Computed values

A15 triniobium germanide (Pm3̄n)
functional: DFT-PBEsol
magnetic moment: 0.00 μB per formula unit

tetragonal LaOs₂Al₂B (P4/mmm)
functional: DFT (r2SCAN)
magnetic moment: 0.00 μB per formula unit

tetragonal K₂ReI₄Cl₂ (I4/mmm)
functional: DFT-PBE
remark: another spin order may be lower
magnetic moment: 3.00 μB per formula unit

tetragonal Nb₄Fe₅Ge (P4/mmm)
functional: DFT-PBEsol
remark: another spin order may be lower
magnetic moment: 3.94 μB per formula unit

rhombohedral Fe₂CrMoO₆ (R3)
functional: r²SCAN+U
magnetic moment: 4.0 μB per formula unit

monoclinic SrAlO₂F (P2₁/m)
functional: DFT (r2SCAN)
magnetic moment: 0.00 μB per formula unit

orthorhombic Ba₃Sr₂(BO₃)₃Br (C222₁)
functional: r²SCAN+rVV10
magnetic moment: 0.00 μB per formula unit

Fe2GeSi (P4/mmm)
functional: DFT (r2SCAN)
magnetic moment: 0.00 μB per formula unit